First-principles data

When Dy3Co6Sn5 (Immm, #71) is calculated with r²SCAN+DMFT at 600 K with a fixed double counting (remark: 4f levels left out), the smaller of the magnetic-ion shares of the valence and conduction band edge states in DMFT, taken as 0 when no gap exists or a wide band sets it is 0.00 %.